First-principles data

ordered Mg0.25Zn0.75O in P-4m2, no. 115
functional: HSE06 hybrid DFT
conventional cell volume: 190.4 Å³
number of atoms in the cell: 16
volume per atom: 11.90 Å³

Hf2ZrCo3 in P4/mmm, no. 123
functional: DFT (PBEsol)
volume of the conventional unit cell (Z = 1): 91.33 Å³

CHAsO in P3m1, no. 156
functional: optB86b-vdW
unit-cell volume: 41.72 Å³
number of atoms in the cell: 4

Sr16Ti6IrNbO32 in P1, no. 1
functional: r²SCANh
cell volume V (Z = 1): 764.4 Å³

CuRhAl in P3m1, no. 156
functional: MACE-MPA-0 (machine-learned potential)
unit cell volume: 40.93 Å³
number of atoms in the cell: 3

WMnB2 in Amm2, no. 38
functional: r2SCAN meta-GGA
conventional cell volume (Z = 2): 76.48 Å³
volume per atom: 9.560 Å³

Tl3UPu2Te6 in C2/m, no. 12
functional: r²SCAN+rVV10
unit-cell volume (Z = 2): 854.6 Å³

Ta4MoReN4 in P4/mmm, no. 123
functional: r2SCAN meta-GGA
unit cell volume: 116.0 Å³
number of formula units Z: 1
volume per atom: 11.60 Å³

Sr2Au in I4/mcm, no. 140
functional: DFT (PBEsol)
unit cell volume (Z = 4): 411.0 Å³

Y2AlGaO4S2 in I4mm, no. 107
functional: BEEF-vdW
conventional cell volume: 308.9 Å³
number of formula units Z: 2

TaFeGa5 in P4/mmm
functional: DFT-LDA
unit-cell volume (Z = 1): 103.1 Å³

Mn2SnV3(PO4)6 in P1
functional: r²SCAN+U
cell volume (Z = 1): 447.5 Å³

MoSSe in P-3m1, no. 164
functional: DFT-LDA
unit cell volume (Z = 2): 106.8 Å³

CaLaCu2Ge4 in Amm2
functional: DFT (PBEsol)
unit cell volume: 306.1 Å³
number of formula units Z: 2

MgZnO2 in P4/mmm, no. 123
functional: PET-OMat-S (machine-learned potential)
unit cell volume: 39.77 Å³
number of formula units Z: 1

ordered ScP0.5As0.5 in R-3m, no. 166
functional: optB88-vdW
unit cell volume (hexagonal axes): 236.0 Å³
number of atoms in the cell: 12